DFT results

crystal; functional; remark; result
P6222 NbSi2(10-10) on P42/nmc ZrO2(101); r2SCAN+rVV10 with HSE06 band edges; this method failed a lab check: a barrier's change between two metals on one substrate; "electron barrier 1.49 eV; hole barrier 4.20 eV"
C15 HfMo₂(110)/cubic TiPtSn(110) contact; r2SCAN+rVV10 with HSE06 band edges; this method failed a lab check: a barrier's change between two metals on one substrate; "electron barrier 0.85 eV; hole barrier 0.36 eV"
Tm on In₂AsP(001); r2SCAN with HSE06 band edges; "this method failed a lab check: a barrier's change between two contacts on one III–V crystal; this method failed a lab check: a barrier's change between two nitrides or other such compounds on Si or Ge; 4f levels left out"; "electron barrier -0.26 eV; hole barrier 1.01 eV"
NiAs-type RhTe(10-10)/orthorhombic ScAlO₃(100) contact; r2SCAN+rVV10 with HSE06 band edges; this method failed a lab check: a barrier's change between two metals on one substrate; "electron barrier 3.53 eV; hole barrier 3.00 eV"
NiAl(110) on an YOF(0001) substrate; r2SCAN+rVV10 with HSE06 band edges; -; electron barrier 2.54 eV
a-Hf₂Y₂O₇/InP interface; r2SCAN with hybrid band edges; "a learned potential made the glass; this method failed its lab check"; "electron barrier 2.709 eV; hole barrier 2.146 eV"
Co on ZnO(10-10); r2SCAN with HSE06 band edges; this method failed its lab check; "electron barrier 0.02 eV; hole barrier 2.48 eV"
LaPt₅ on AlGaAs₂(110); r2SCAN with HSE06 band edges; this method failed its lab check; "electron barrier 1.08 eV; hole barrier 0.66 eV"